NbS₂Br₂ (No. 2) was studied in r2SCAN+D4, where its magnetic moment equals 0.0 μB per atom. LaRhIn₂ (No. 63) was studied in r2SCAN meta-GGA, where its magnetic moment equals 0.0 μB per atom.